DFT results

compound, space group, functional, result
V4CN, C2/m, r²SCAN, elastic constant (C11) 402 GPa; elastic constant (C12) 153 GPa; elastic constant (C13) 181 GPa; elastic constant (C22) 486 GPa; elastic constant (C23) 96.1 GPa; elastic constant (C33) 465 GPa
C15 HoIr₂, -, r²SCAN, elastic constant (C11) 316 GPa; elastic constant (C12) 171 GPa; elastic constant (C44) 112 GPa
CaMn₄O₈, C2/m, r2SCAN+U, elastic constant (C11) 195 GPa; elastic constant (C12) 54.4 GPa; elastic constant (C13) 21.0 GPa; elastic constant (C22) 312 GPa; elastic constant (C23) 32.5 GPa; elastic constant (C33) 120 GPa
C₁₆H₁₆CdO₁₀S, C2, r2SCAN+rVV10, elastic constant (C44) 15.0 GPa; elastic constant (C55) 8.4 GPa; elastic constant (C66) 6.6 GPa; elastic constant (C15) -2.5 GPa; elastic constant (C25) 3.1 GPa; elastic constant (C35) 2.9 GPa
BaAgBiTe3, P21/m, r2SCAN+rVV10, elastic constant (C44) 17.2 GPa; elastic constant (C55) 13.7 GPa; elastic constant (C66) 34.1 GPa; elastic constant (C15) -2.9 GPa; elastic constant (C25) -1.2 GPa; elastic constant (C35) 0.8 GPa
C₆H₁₅NO₈, P2₁, r2SCAN+rVV10, elastic constant (C11) 29.5 GPa; elastic constant (C12) 20.5 GPa; elastic constant (C13) 14.9 GPa; elastic constant (C22) 83.8 GPa; elastic constant (C23) 12.3 GPa; elastic constant (C33) 29.1 GPa
LiAl(NH2)4, P21/c, r2SCAN+rVV10, elastic constant (C11) 25.2 GPa; elastic constant (C12) 10.8 GPa; elastic constant (C13) 13.4 GPa; elastic constant (C22) 27.1 GPa; elastic constant (C23) 12.1 GPa; elastic constant (C33) 21.9 GPa
Ca₂AlWO₆, P2₁/c, r2SCAN+U, elastic constant (C44) 89.6 GPa; elastic constant (C55) 98.4 GPa; elastic constant (C66) 101 GPa; elastic constant (C15) 7.2 GPa; elastic constant (C25) 7.3 GPa; elastic constant (C35) -19.1 GPa